We ran DFT (r2SCAN) on Li2In2SiS6 (No. 9) and found that its vibrational entropy at 50 K is 36 J/(mol K), its vibrational entropy at 100 K is 102 J/(mol K), its vibrational entropy at 200 K is 221 J/(mol K), its vibrational entropy at 298 K is 311 J/(mol K), its vibrational entropy at 600 K is 490 J/(mol K) and its vibrational entropy at 1000 K is 626 J/(mol K).
We ran DFT (r2SCAN) on BaMgSi (No. 62) and found that its vibrational entropy at 50 K is 13.8 J/(mol K), its vibrational entropy at 100 K is 38.4 J/(mol K), its vibrational entropy at 200 K is 78.9 J/(mol K), its vibrational entropy at 298 K is 106.5 J/(mol K), its vibrational entropy at 600 K is 157.2 J/(mol K) and its vibrational entropy at 1000 K is 195.0 J/(mol K).
When CaCr2O4 (phase not stated) is measured, the standard entropy is 125.23 J/(mol K) (298 K). We ran r2SCAN+U on alpha-CaCr2O4 and found that its vibrational entropy at 50 K is 2.8 J/(mol K), its vibrational entropy at 100 K is 16.8 J/(mol K), its vibrational entropy at 200 K is 61.6 J/(mol K), its vibrational entropy at 298 K is 106.4 J/(mol K), its vibrational entropy at 600 K is 209.3 J/(mol K) and its vibrational entropy at 1000 K is 294.0 J/(mol K).
Experiment gives NiAl2O4 (Fd-3m) a standard entropy of 98.32 J/(mol K) (298 K). When NiAl2O4 (No. 91) is calculated with r2SCAN+U, the vibrational entropy at 50 K is 1.4 J/(mol K), the vibrational entropy at 100 K is 11.2 J/(mol K), the vibrational entropy at 200 K is 47.6 J/(mol K), the vibrational entropy at 298 K is 87.5 J/(mol K), the vibrational entropy at 600 K is 184.8 J/(mol K) and the vibrational entropy at 1000 K is 268.1 J/(mol K).
We ran DFT (r2SCAN) on SrPdGa3 (No. 63) and found that its vibrational entropy at 50 K is 22.5 J/(mol K), its vibrational entropy at 100 K is 71.5 J/(mol K), its vibrational entropy at 200 K is 145.0 J/(mol K), its vibrational entropy at 298 K is 192.0 J/(mol K), its vibrational entropy at 600 K is 277.5 J/(mol K) and its vibrational entropy at 1000 K is 340.5 J/(mol K).
When CsDyMo2O8 (P2/c) is calculated with DFT (r2SCAN), the vibrational entropy at 50 K is 41 J/(mol K), the vibrational entropy at 100 K is 103 J/(mol K), the vibrational entropy at 200 K is 211 J/(mol K), the vibrational entropy at 298 K is 295 J/(mol K), the vibrational entropy at 600 K is 473 J/(mol K) and the vibrational entropy at 1000 K is 617 J/(mol K).
We ran r2SCAN+U on Mg6MnVO8 (No. 123) and found that its vibrational entropy at 50 K is 3 J/(mol K), its vibrational entropy at 100 K is 30 J/(mol K), its vibrational entropy at 200 K is 136 J/(mol K), its vibrational entropy at 298 K is 243 J/(mol K), its vibrational entropy at 600 K is 485 J/(mol K) and its vibrational entropy at 1000 K is 678 J/(mol K).
We ran DFT (r2SCAN) on CrBe12 (I4/mmm) and found that its vibrational entropy at 50 K is 1 J/(mol K), its vibrational entropy at 100 K is 12 J/(mol K), its vibrational entropy at 200 K is 66 J/(mol K), its vibrational entropy at 298 K is 134 J/(mol K), its vibrational entropy at 600 K is 308 J/(mol K) and its vibrational entropy at 1000 K is 462 J/(mol K).
When Ba2AgO2F (No. 166) is calculated with DFT (r2SCAN), the vibrational entropy at 50 K is 38.4 J/(mol K), the vibrational entropy at 100 K is 88.8 J/(mol K), the vibrational entropy at 200 K is 163.8 J/(mol K), the vibrational entropy at 298 K is 215.4 J/(mol K), the vibrational entropy at 600 K is 314.4 J/(mol K) and the vibrational entropy at 1000 K is 389.4 J/(mol K).
When PtSeS (No. 156) is calculated with r2SCAN+rVV10, the vibrational entropy at 50 K is 7.8 J/(mol K), the vibrational entropy at 100 K is 25.5 J/(mol K), the vibrational entropy at 200 K is 60.9 J/(mol K), the vibrational entropy at 298 K is 86.7 J/(mol K), the vibrational entropy at 600 K is 136.5 J/(mol K) and the vibrational entropy at 1000 K is 174.3 J/(mol K).
When ErCrO4 (No. 98) is calculated with r2SCAN+U, the vibrational entropy at 50 K is 7.8 J/(mol K), the vibrational entropy at 100 K is 31.8 J/(mol K), the vibrational entropy at 200 K is 82.2 J/(mol K), the vibrational entropy at 298 K is 123.0 J/(mol K), the vibrational entropy at 600 K is 211.2 J/(mol K) and the vibrational entropy at 1000 K is 283.2 J/(mol K).
We ran DFT (r2SCAN) on MgAlBO4 (Pnma) and found that its vibrational entropy at 50 K is 0.7 J/(mol K), its vibrational entropy at 100 K is 7.7 J/(mol K), its vibrational entropy at 200 K is 37.1 J/(mol K), its vibrational entropy at 298 K is 71.4 J/(mol K), its vibrational entropy at 600 K is 161.7 J/(mol K) and its vibrational entropy at 1000 K is 242.2 J/(mol K).